Computed values

* Ac3AsNSb (P21/c, #14): r2SCAN+rVV10 unit cell volume 1527 Å³, number of atoms in the cell 48
* CaGe (Cmcm): DFT-r2SCAN unit cell volume (8 atoms) 196.7 Å³